Simulation summary

Calculations on indium fluoride in R-3c with LDA yield a unit cell volume (hexagonal axes) of 325.9 Å³, a number of atoms in the cell of 24 and a volume per atom of 13.58 Å³.
With PET-OMat-S (machine-learned potential), we obtain for NiCo2Al3 in P4/mmm a unit cell volume (Z = 1) of 70.55 Å³.
Calculations on SrMg2InSn in I4mm with HSE06 yield a unit cell volume of 280.5 Å³ and a number of formula units Z of 2.
Calculations on MgCdSTe in R3m with PBEsol yield a unit cell volume (hexagonal axes, 24 atoms) of 682.3 Å³.